First-principles data

compound, space group, system, theory, remark, result
Pd2B, "P42/mnm, No. 136", -, "r²SCAN, from the Fermi surface", -, average unscreened plasma frequency 5.83 eV
ZrTiO4, "I41/a, No. 88", conduction electrons, r²SCAN + spin-orbit coupling, -, S at carrier concentration 1e+18 cm⁻³ and T = 900 K -839 uV/K; S at carrier concentration 1e+19 cm⁻³ and T = 900 K -640 uV/K; S at carrier concentration 1e+20 cm⁻³ and T = 900 K -442 uV/K; S at carrier concentration 1e+21 cm⁻³ and T = 900 K -245 uV/K
Hg2Cd2S3Te, "Cm, No. 8", -, HSE06, -, calculated smallest valence-to-conduction band gap at the same k-point 0.439 eV
Hf2CoNi6, -, "film with its surfaces parallel to the (001) planes, thickness ≈ 12 Å, indices referred to the ordered cell, Ru substituted for the outermost Ni", r2SCAN, -, calculated energy band gap 0.00 eV
Li8N2Se, "I41md, No. 109", "Fe(Li) defect, Wyckoff 4a (0, 0, 0.42), at the chemical potential limit that most favors the defect", r²SCAN with HSE06 band edges, -, defect formation energy at the valence band maximum (q = +3) -1.72 eV; defect formation energy at the valence band maximum (q = +2) -1.31 eV; defect formation energy at the valence band maximum (q = +1) -0.47 eV; defect formation energy at the valence band maximum (q = 0) 1.15 eV; defect formation energy at the valence band maximum (q = -1) 4.59 eV
BaPt6B2, "P6/mmm, No. 191", -, r2SCAN, -, bare conduction-electron plasma energy Ep 4.75 eV; lowest of the three principal unscreened plasma energies 4.58 eV; solar absorptivity of the opaque material 43 %; daylight transmittance of a 10 nm film 31 %; hyperbolic window width 0.00 eV
Pb2(CO3)F2, "Pbcn, No. 60", -, r2SCAN, -, bulk modulus K 56 GPa
BaTe4O9, "C2/c, No. 15", "N(O) defect, 8f position, fractional coordinates 0.01, 0.5, 0.06, synthesis conditions most favouring the defect", r²SCAN with HSE06 band edges, further charges may be stable, defect formation energy at the valence band maximum (q = +2) 1.46 eV; defect formation energy at the valence band maximum (q = +1) 3.26 eV; defect formation energy at the valence band maximum (q = -1) 4.74 eV
Ni8Rh2Ge, "C2/m, No. 12", -, r2SCAN, -, N_3d(EF) of Ni in states/(eV·Ni atom) 0.99; N_4d(EF) of Rh in states/(eV·Rh atom) 1.23; N_4s(EF) of Ge in states/(eV·Ge atom) 0.083; N_4p(EF) of Ge in states/(eV·Ge atom) 0.21
Rb5Hf2F13, C2/m, -, r²SCAN shifted to the HSE06 gap, -, refractive index n for 589 nm light polarised at 18° to the c axis 1.44; principal refractive index at 589 nm (10° from a) 1.45; index of refraction along b at a wavelength of 589 nm 1.45
InHfS2, "R-3m, No. 166", -, r2SCAN, -, volume-normalised absorption cross-section of a small spherical particle in water over 400–700 nm 25 μm²/μm³; volume-normalised absorption cross-section of a small spherical particle in water over 700–1350 nm 6.1 μm²/μm³
La2Ni3PtSb4, P-4m2, -, HSE06, -, calculated band-gap energy (incl. SOC) 0.00 eV
Au12In3Bi, "Amm2, No. 38", "In(i)⁰ defect, vs. pure elements, 32 atoms/cell", r2SCAN, "doubtful: the cell, or its vacuum, may be too small for this result", defect formation enthalpy ΔHf 1.30 eV
SnHg3S4, "Fmm2, No. 42", -, HSE06, -, calculated energy band gap 1.17 eV
Mg3MnTe4, "Pmn21, No. 31", -, r²SCAN+rVV10, -, n-type DOS effective mass 5.3 mₑ; effective DOS Nc (T = 300 K) 3.1e+20 cm⁻³; spacing of the two lowest conduction bands in the spin channel of the CBM 0.00 eV; hole effective mass 1.8 mₑ; density-of-states mass md* for holes 3.1 mₑ; effective density of states for holes at T = 300 K 1.4e+20 cm⁻³
NaClO2·3H2O, "P-1, No. 2", -, r²SCAN and r²SCAN+rVV10, -, high-frequency dielectric constant 2.22; ε_ionic 1.78; optical index n 1.49; optical anisotropy Δn 0.102; sub-bandgap reflectance 0.039; electronic polarizability 8.94 Å³ per formula unit
Lu2NiO4, "P-1, No. 2", -, r²SCAN+U, -, calculated energy band gap 3.34 eV
AgGaSnSe4, I-4, at 600 K, r²SCAN+rVV10, -, force from third-order IFCs as % of that from second-order IFCs at classical thermal displacements 28; percentage contribution of four-phonon processes to the scattering of heat-carrying phonons 32; coherences' conductivity κC as a percentage of total lattice thermal conductivity 11
ScGe2SbSe5, "P3m1, No. 156", -, LDA, -, density of states N(E) averaged over approximately EF ± 0.2 eV 0.239 states/eV per atom
Be2Sn2As3P, "C2, No. 5", "Sb(Sn) defect, growth conditions most conducive to defect formation", r²SCAN with HSE06 band edges, -, defect formation energy at the valence band maximum (q = +1) 0.48 eV; defect formation energy at the valence band maximum (q = 0) 1.44 eV; defect formation energy at the valence band maximum (q = -1) 3.04 eV
SiSSe, "P21/c, No. 14", "ultrathin sheet, layer count 1", HSE06+D3, -, energy of cleavage 0.16 J/m²
Sc4AsP2S, "Cmmm, No. 65", -, PBEsol, -, "density of states N(E) averaged over approximately EF ± 0.4 eV 0.247 states/eV per atom; energy of mixing ΔE_mix (reference states: Sc4As3S and Sc4P3S, both in space group Cmmm) 6.661 meV atom⁻¹"
Li3Y3ZrSe8, "R-3m, No. 166", -, r2SCAN, -, Bader volume averaged over Li sites 4.0 Å³; Bader volume averaged over Y sites 15.0 Å³; Bader volume averaged over Zr sites 13.4 Å³; Bader volume averaged over Se sites 36.6 Å³
Y3HfPd12, "P4/mmm, No. 123", -, r2SCAN, -, heat of formation -0.89 eV atom⁻¹
TlBeSbCl6, P3, -, r²SCAN+rVV10, -, in-plane (ab) electron effective mass 2.5 mₑ; electron effective mass along the c axis 1.6 mₑ
Ba3SrBiO6 (11-20), "R-3, No. 148", "Ba2O termination above O, from the bulk band edges", r2SCAN, -, surface electron affinity (EA) 1.55 eV
YbIr2, "Fd-3m, No. 227", -, r2SCAN, "metallic, and in good metals electrons carry most of the heat", B/G 2.45; compressional wave velocity 4.25 km s⁻¹; S-wave velocity VS 2.18 km s⁻¹; mean acoustic wave velocity 2.45 km s⁻¹; Debye temp. 280 K; minimum lattice thermal conductivity 0.71 W m⁻¹ K⁻¹
CuPd(110) on BaO-ended BaZrO3(001) (cubic perovskite structure), -, -, r²SCAN+rVV10 with HSE06 band edges, -, Ec − EF at the interface 2.13 eV
Hg2Zn2Se3Te, "Pm, No. 6", -, PET-OMAD-S (machine-learned potential), -, wavenumber of the lowest-lying optical phonon at the Brillouin zone centre (negative if imaginary) 10.98 1/cm
VIrPtZn, "P4mm, No. 99", -, r2SCAN, -, per-atom electron population of the occupied Zn(3d) states 10; occupied Zn 3d band center relative to the Fermi level -7.45 eV
YAu6Sn, C2/m, -, r2SCAN, -, heat of formation -0.37 eV atom⁻¹
K4NiPtSe4, "Cm, No. 8", -, PBEsol, -, conduction-band effective mass 0.76 mₑ